SrAg2SiSe4 (space group I222) by HSE06 → computed smallest direct gap 1.34 eV, computed band gap with SOC 0.97 eV
Pa3SiN6 (space group Cmc2_1) by r²SCAN shifted to the HSE06 gap → computed absorption onset energy minus bandgap 0.01 eV, direct-transition absorption onset at α = 10 × 10⁴ cm⁻¹ 0.84 eV, direct-transition absorption coefficient α(589 nm) 4.4 per μm, limiting efficiency of a 0.5-micrometre-thick solar cell based on the direct absorption spectrum 24.8 %
CaZrTi2O7 (space group C2) by PBEsol → lowest ω_opt(Γ) (< 0 if imaginary) 88.98 cm^-1, ⟨ε_∞⟩ 4.442, directionally averaged long-wavelength refractive index 2.108
HfTa2Nb2 (space group R-3m) by r2SCAN → imaginary part of the dielectric constant due to interband transitions at 0.5 eV 165, imaginary part of the dielectric constant due to interband transitions at 0.75 eV 69, imaginary part of the dielectric constant due to interband transitions at 1 eV 38, imaginary part of the dielectric constant due to interband transitions at 1.25 eV 23, imaginary part of the dielectric constant due to interband transitions at 1.5 eV 15, imaginary part of the dielectric constant due to interband transitions at 2 eV 9.0